Calculated properties

formula  space group  method  result
AsNb3S3  P63/m, no. 176  DFT (r2SCAN)  unscreened free-electron (Drude) plasma energy 2.12 eV; smallest principal value of unscreened ħω_p 1.36 eV; lowest plasmon energy 20.71 eV; solar absorptance at zero transmittance 57 %; visible light transmittance of a 10 nm film 33 %; hyperbolic bandwidth 0.00 eV
intermetallic ZrNiPd2  P4/mmm, no. 123  DFT (r2SCAN)  unscreened free-electron (Drude) plasma energy 2.53 eV; smallest principal value of unscreened ħω_p 2.46 eV; lowest plasmon energy 9.40 eV; solar absorptance at zero transmittance 41 %; visible light transmittance of a 10 nm film 9 %; hyperbolic bandwidth 0.00 eV
barium iridium silicide (BaIr2Si2)  I4/mmm, no. 139  DFT (r2SCAN)  unscreened free-electron (Drude) plasma energy 3.37 eV; smallest principal value of unscreened ħω_p 2.89 eV; lowest plasmon energy 8.92 eV; solar absorptance at zero transmittance 53 %; visible light transmittance of a 10 nm film 39 %; hyperbolic bandwidth 0.00 eV
Ca4Zn  P-421c  DFT (r2SCAN)  unscreened free-electron (Drude) plasma energy 3.16 eV; lowest plasmon energy 4.23 eV; width of the transparency window above the plasmon 0.00 eV; LSPR quality factor −ε′/ε″ (λ = 633 nm) 1.8; solar absorptance at zero transmittance 25 %; visible light transmittance of a 10 nm film 58 %